First-principles data

According to r2SCAN, NaLaSn2(P2S6)2 (P1) has a bulk modulus of 24 GPa. According to r2SCAN + spin-orbit coupling, Pt2RbO3 (R-3m) has a r2SCAN gap with the coupling of 0.84 eV. According to r2SCAN, Rh2NiSr4C5 (C2/m) has an elastic constant (C46) of -0.4 GPa. According to r2SCAN, Mo2CrSi (Ama2) has a states at the Fermi level per eV per atom of its element (Mo 4d) of 0.47, a states at the Fermi level per eV per atom of its element (Cr 3d) of 0.74 and a states at the Fermi level per eV per atom of its element (Si 3p) of 0.11. According to r2SCAN, Sc2Zn3Sn3 (Pmmm) has a mean Bader basin volume (Sc) of 12.2 Å³, a mean Bader basin volume (Zn) of 18.4 Å³ and a mean Bader basin volume (Sn) of 26.0 Å³. According to HSE06, VMnNaO4 (Cmcm) has a calculated band gap of 3.78 eV. At the SCC-DFTB+LJ (tight binding) level, C10H6S2 (P-1) (external pressure of 1 GPa) shows a calculated smallest direct gap of 2.772 eV. According to HSE06 + spin-orbit coupling, electrons in Cu2HgSiTe2S2 (C2) has a highest power factor over relaxation time (300 K) of 4.5 ×10¹⁰ W/(m K² s), a highest power factor over relaxation time (600 K) of 15 ×10¹⁰ W/(m K² s) and a highest power factor over relaxation time (900 K) of 30 ×10¹⁰ W/(m K² s).